## N3 Sc2 Ti1 (110) [P4/nmm]
r2SCAN results
work function: 2.5 eV

## Mo3Se4 [R-3], (11-20) surface, ending in Se over Se
r2SCAN results
work function: 5.4 eV